Compound & Space group & Method & Remark & ρ [g/cm^3] \\
\hline
ZrZn8 & I4/mmm & DFT (r2SCAN) & elastically unstable & 7.49 \\